Calculated properties

At the r2SCAN meta-GGA level, CaLiScIn (F-43m) shows a unit cell volume (16 atoms) of 395.9 Å³.
According to PET-OMATPES (a learned potential that was trained on r2SCAN), at its own relaxed structure and not DFT's, Rh2O3 (R-3c) has a volume of the conventional unit cell (hexagonal axes, 30 atoms) of 318.3 Å³ and a volume per atom of 10.61 Å³.
At the DFT (PBEsol) level, Sm3Co2Ge3 (Cmcm) shows a unit cell volume of 617.6 Å³, a number of formula units Z of 4 and a volume per atom of 19.30 Å³.
At the PET-OMat-S+D3(BJ) (machine-learned potential) level, Rb2PdH6 (Fm-3m) shows a unit cell volume of 595.8 Å³, a number of formula units Z of 4 and a volume per atom of 16.55 Å³.
At the HSE06+D3 level, LaFBrI (R3m) shows a cell volume (hexagonal axes, 12 atoms) of 357.6 Å³.
At the EAM (force field) level, TaCu (R-3m) shows a unit cell volume (hexagonal axes, Z = 3) of 85.90 Å³ and a volume per atom of 14.32 Å³.
At the r2SCAN meta-GGA level, KMn4Se8 (R-3m) shows a volume of the unit cell (hexagonal axes) of 1104 Å³, a number of formula units Z of 3 and a volume per atom of 28.31 Å³.
According to MACE-MPA-0 (machine-learned potential), YPtGa3 (I-4m2) has a unit cell volume of 183.3 Å³ and a number of atoms in the cell of 10.
According to r2SCAN+rVV10, Bi2S3 (R-3m) has a unit cell volume (hexagonal axes, 15 atoms) of 392.6 Å³.
According to r2SCAN+rVV10, CsYTe2 (R-3m) has a cell volume V (hexagonal axes) of 937.4 Å³ and a number of atoms in the cell of 24.
At the r2SCAN+SOC level, HfCuSn (P63mc) shows a conventional cell volume of 110.0 Å³, a number of atoms in the cell of 6 and a volume per atom of 18.33 Å³.
At the DFT (PBE) level, LaYAl2O6 (P4/mmm) shows a unit-cell volume of 107.0 Å³, a number of formula units Z of 1 and a volume per atom of 10.70 Å³.
At the SevenNet-l3i5 (machine-learned potential) level, Cu2Sb-type MnAlGe (P4/nmm) shows a unit-cell volume of 89.63 Å³ and a number of atoms in the cell of 6.
At the WC level, Pb2TeS (P4/mmm) shows a unit-cell volume of 119.7 Å³ and a number of formula units Z of 1.
According to DFT (PBEsol), SrPtPb (P-6m2) has a volume of the unit cell (3 atoms) of 78.83 Å³.
At the r2SCAN meta-GGA level, Zr2NiAl5 (Pbam) shows a conventional cell volume (16 atoms) of 261.3 Å³.
According to MACE-MPA-0 (machine-learned potential), U2N2Te (P-3m1) has a unit cell volume (Z = 1) of 95.38 Å³ and a volume per atom of 19.08 Å³.
At the Stillinger-Weber (force field) level, Cd5SSe4 (Cm) shows a unit cell volume of 541.9 Å³ and a number of formula units Z of 2.
At the DFT (PBEsol) level, AgIn3 (Immm) shows a cell volume (Z = 2) of 191.4 Å³ and a volume per atom of 23.92 Å³.
At the rev-vdW-DF2 level, Mo3N2 (R-3c) shows a unit cell volume (hexagonal axes) of 340.2 Å³, a number of atoms in the cell of 30 and a volume per atom of 11.34 Å³.
At the DFT (PBEsol) level, Ag12In3Au (Fmm2) shows a volume of the unit cell of 1116 Å³, a number of formula units Z of 4 and a volume per atom of 17.44 Å³.
According to HSE06 hybrid DFT, Ag2CdSiSe2Te2 (Fmm2) has a unit-cell volume (Z = 4) of 919.1 Å³.
At the r2SCAN meta-GGA level, rhombohedral BiAlO3 (R3c) shows a cell volume (hexagonal axes, Z = 6) of 332.7 Å³.
At the r2SCAN meta-GGA level, Sc2Ir3Al (Cmmm) shows a volume of the unit cell (Z = 2) of 185.6 Å³.
At the PET-OMat-S (machine-learned potential) level, In4PAs3 (I-42m) shows a volume of the conventional unit cell (16 atoms) of 461.2 Å³.
According to r2SCAN meta-GGA, LaPaO4 (I41/amd) has a volume of the conventional unit cell of 336.7 Å³, a number of atoms in the cell of 24 and a volume per atom of 14.03 Å³.
According to PET-OMAD-S (machine-learned potential), L12 ScPt3 has a unit cell volume (4 atoms) of 61.65 Å³ and a volume per atom of 15.41 Å³.
According to r2SCAN meta-GGA, Ga8SbAs7 (P-42m) has a cell volume V of 375.5 Å³, a number of formula units Z of 1 and a volume per atom of 23.47 Å³.
According to PBE+D3(BJ), AlGaP2 (P-4m2) has a cell volume V of 80.87 Å³, a number of atoms in the cell of 4 and a volume per atom of 20.22 Å³.
According to PBE+D3, NaClO3 (P213) has a cell volume V of 285.6 Å³ and a number of atoms in the cell of 20.
According to r2SCAN meta-GGA, Ti2BiAlO6 (P4/mmm) has a volume of the unit cell (10 atoms) of 119.1 Å³.
According to r2SCAN meta-GGA, KNO2 (Cm) has a conventional cell volume of 144.6 Å³ and a number of formula units Z of 2.